Computed values

We ran r2SCAN on orthorhombic Sn3Si6C (Imm2) (under 2 GPa) and found that its frequency of the lowest Γ-point optical mode (negative values denote imaginary frequencies) is 57.35 cm⁻¹. We ran LDA on epsilon-InSe (P-6m2) (+1.12% shear strain between [1-100] and [0001]) and found that its frequency of the lowest Γ-point optical mode (negative values denote imaginary frequencies) is 17.86 cm⁻¹. When monoclinic PtCuZn3 (C2/c) is calculated with PBEsol, the frequency of the lowest Γ-point optical mode (negative values denote imaginary frequencies) is 55.83 cm⁻¹. When monoclinic Zr2TiSe6 (C2/m) is calculated with rVV10, the frequency of the lowest Γ-point optical mode (negative values denote imaginary frequencies) is -73.62 cm⁻¹.